We ran PET-OMAD-S (machine-learned potential) on C15 ScNi<sub>2</sub> and found that its Hill-averaged shear modulus G<sub>H</sub> is 69.98 GPa, its Young's modulus (Voigt–Reuss–Hill average) is 180.9 GPa, its elastic stiffness constant C<sub>11</sub> is 216.2 GPa, its elastic stiffness constant C<sub>12</sub> is 110.3 GPa, its elastic stiffness constant C<sub>44</sub> is 84.34 GPa and its Hill-averaged Poisson ratio is 0.293.
When ErOsSi (space group Pnma) is calculated with PBE, the D<sub>calc</sub> is 12.04 g cm⁻³, the formation energy with respect to competing phases is -6 meV per atom and the D(E<sub>F</sub>) is 0.87 per eV per atom.